Crystal	Symmetry	Method	Result
InBAs2	R3m, #160	PET-MAD-S 1.6 (machine-learned potential)	conventional cell volume (hexagonal axes) 245.8 Å³; number of atoms in the cell 12
DyErGeCl2	P3m1	r²SCAN+rVV10	unit cell volume 128.1 Å³; number of atoms in the cell 5
cubic CaGeO3 perovskite	Pm-3m	rigid-ion Morse (force field)	cell volume (Z = 1) 52.59 Å³; volume per atom 10.52 Å³
NiPdGaF6	C2/c, #15	r²SCAN+U	conventional cell volume 479.9 Å³; number of formula units Z 4
Ta2NbIr	Fm-3m, #225	DFT-HSE06	conventional cell volume (Z = 4) 264.9 Å³
AuZnIn	F-43m, #216	DFT (LDA)	unit-cell volume (Z = 4) 237.6 Å³
orthorhombic SiS2	Ibam	r²SCAN+rVV10	unit cell volume (Z = 4) 290.3 Å³
cubic Laves phase LaRh2	-	r²SCAN+D4	volume of the conventional unit cell (24 atoms) 443.3 Å³; volume per atom 18.47 Å³
Cs3K3BiAs	P-6m2	DFT-PBE	unit-cell volume (8 atoms) 398.8 Å³
Cu4Ru2NiAl9	P4mm, #99	HSE12s	unit cell volume 213.2 Å³; number of formula units Z 1
RbK2Bi2InS6	P-3m1	r²SCAN+rVV10	unit-cell volume (12 atoms) 314.3 Å³; volume per atom 26.19 Å³
Ag3P	Pm-3m, #221	DFT-HSE06	unit-cell volume 111.5 Å³; number of formula units Z 1; volume per atom 27.87 Å³
fluorite-type BaCl2	-	DFT-PBEsol	unit cell volume (Z = 4) 376.9 Å³; volume per atom 31.41 Å³
Cr4Fe2C	Fd-3m, #227	DFT-PBE	cell volume V 1186 Å³; number of formula units Z 16
Au3Mg4	I4/mmm, #139	PET-OMat-S (machine-learned potential)	unit-cell volume 265.0 Å³; number of formula units Z 2
ScCo2	Fd-3m, #227	rev-vdW-DF2	unit-cell volume (24 atoms) 318.2 Å³
Tl2HgSnS4	I-42m	r²SCAN+rVV10	unit cell volume (Z = 2) 407.5 Å³; volume per atom 25.47 Å³
vacancy-ordered double perovskite Cs2PtI6	-	CHGNet 0.3.0 (machine-learned potential)	cell volume V (Z = 4) 1615 Å³
Ga2GeTe4	C2, #5	r²SCAN+rVV10	volume of the unit cell 443.7 Å³; number of atoms in the cell 14
Zr2Mn3Ir	P6_3/mmc, #194	DFT-r2SCAN	unit cell volume 197.0 Å³; number of atoms in the cell 12
Na2Ca(CO3)2	P1, #1	DFT-PBEsol	volume of the conventional unit cell 134.1 Å³; number of atoms in the cell 11
Au12InSn2	I4/m	DFT-r2SCAN	volume of the conventional unit cell 555.4 Å³; number of atoms in the cell 30
CaAgIn2	R3m, #160	PET-OMAD-S (machine-learned potential)	cell volume V (hexagonal axes, 12 atoms) 302.9 Å³
BaAl2Ga2O7	P63/m	HISS	cell volume 288.9 Å³; number of formula units Z 2
GaAl3P2As2	C2, #5	SevenNet-l3i5 (machine-learned potential)	volume of the unit cell 705.1 Å³; number of formula units Z 4
IrPdSb	P4/nmm, #129	DFT-r2SCAN	cell volume V 107.3 Å³; number of atoms in the cell 6; volume per atom 17.88 Å³
Ag5Mg2F7	Cmmm	DFT-r2SCAN	cell volume (Z = 2) 395.1 Å³; volume per atom 14.11 Å³
ordered In0.5Ga0.5Se	Cm, #8	r²SCAN+rVV10	unit cell volume (8 atoms) 202.5 Å³
Ag5CuSn2	Pm, #6	DFT-PBE	unit cell volume (8 atoms) 149.3 Å³
rock-salt YSe	-	DFT-r2SCAN	volume of the unit cell (Z = 4) 191.0 Å³
ReAlSi	P4/nmm	PET-OMAD-S (machine-learned potential)	cell volume 80.74 Å³; number of formula units Z 2
Nb2MoPt	Fm-3m, #225	SevenNet-l3i5 (machine-learned potential)	conventional cell volume 269.3 Å³; number of atoms in the cell 16